Simulation summary

CoLaBN [#129] by r²SCAN → mean interband ε2 from 800 to 2500 nm 14
film of cubic NiAl(110) on cubic Co2MnSi(110) by r2SCAN+rVV10 → work of separation 4.36 J/m², shortest distance across 2.44 Å, contact potential 0.0319 eV
C14H20CoN8O8 [#2] by r2SCAN+rVV10 shifted to the HSE06 gap → refractive index at 589 nm (at 40° from c) 1.56, refractive index at 589 nm (at 27° from a) 1.76, refractive index at 589 nm (at 45° from b) 2.03
Pd7SbTe2 [#139] by r²SCAN → permittivity at 633 nm (ε1) -5.0, permittivity at 633 nm (ε2) 8.2